Calculated properties

Calculations on alpha-germanium with r²SCAN yield a unit cell volume of 183.1 Å³ and a number of atoms in the cell of 8.
With r²SCAN, we obtain for KSn2Ge3 [Amm2] a unit cell volume (Z = 16) of 2736 Å³.
Calculations on GeBi3GaTe7 [P3m1] with rVV10 yield a unit cell volume (Z = 1) of 398.5 Å³.
With PBEsol, we obtain for KBaSF [P4/nmm] a unit cell volume of 197.6 Å³ and a number of formula units Z of 2.
With PBEsol, we obtain for ZrTi2Hg [P42/mmc] a unit cell volume (8 atoms) of 146.5 Å³ and a volume per atom of 18.31 Å³.
With PBE, we obtain for SrSnO2 [R3m] a unit cell volume (hexagonal axes) of 232.1 Å³ and a number of formula units Z of 3.
With PBE+D3, we obtain for AuCu3-type LaTl3 a unit cell volume of 112.3 Å³, a number of atoms in the cell of 4 and a volume per atom of 28.06 Å³.
With PBEsol, we obtain for CsAgRuBrCl5 [P1] a unit cell volume (Z = 1) of 285.3 Å³ and a volume per atom of 31.70 Å³.